DFT-HSE06 predicts that yttrium-site gold (Au_{Y}) in non-crystalline Y2O3 (remark: this method failed its lab check; a learned potential made the glass; the carrier often lies away from the defect) has a standard deviation of the (+1/0) trap level above E_V among sites of 0.17 eV.
DFT-HSE06 predicts that oxygen-site carbon (C_{O}) in non-crystalline Sc2O3 (remark: this method failed its lab check; a learned potential made the glass; often metastable) has a standard deviation of the (0/-1) trap level above E_V among sites of 0.35 eV.
DFT-HSE06 predicts that Pd on Si's site in amorphous SiO2 (remark: this method failed its lab check; a learned potential made the glass; HSE06 spreads holes too much in silica) has a standard deviation of the (+1/0) trap level above E_V among sites of 0.38 eV, a standard deviation of the (0/-1) trap level above E_V among sites of 0.21 eV and a standard deviation of the (-1/-2) trap level above E_V among sites of 0.17 eV.
DFT-HSE06 predicts that Nb on W's site in amorphous WO3 (remark: this method failed its lab check; a learned potential made the glass) has a standard deviation of the (0/-1) trap level above E_V among sites of 0.30 eV.
DFT-HSE06 gives interstitial platinum (Pt_{i}) in non-crystalline ZrO2 (remark: this method failed its lab check; a learned potential made the glass) a standard deviation of the (+3/+2) trap level above E_V among sites of 0.24 eV, a standard deviation of the (+2/+1) trap level above E_V among sites of 0.58 eV, a standard deviation of the (+1/0) trap level above E_V among sites of 0.37 eV and a standard deviation of the (0/-1) trap level above E_V among sites of 0.23 eV.
DFT-HSE06 gives the aluminum self-interstitial (Al_{i}) in non-crystalline Al2HfO5 (remark: this method failed its lab check; a learned potential made the glass) a standard deviation of the (+3/+2) trap level above E_V among sites of 0.43 eV, a standard deviation of the (+2/+1) trap level above E_V among sites of 0.44 eV and a standard deviation of the (+3/+1) trap level above E_V among sites of 0.32 eV.
DFT-HSE06 gives Re on Ta's site in amorphous Ta2O5 (remark: this method failed its lab check; a learned potential made the glass) a standard deviation of the (+2/+1) trap level above E_V among sites of 0.18 eV, a standard deviation of the (+1/0) trap level above E_V among sites of 0.24 eV, a standard deviation of the (0/-1) trap level above E_V among sites of 0.24 eV, a standard deviation of the (-1/-2) trap level above E_V among sites of 0.51 eV and a standard deviation of the (+2/0) trap level above E_V among sites of 0.08 eV.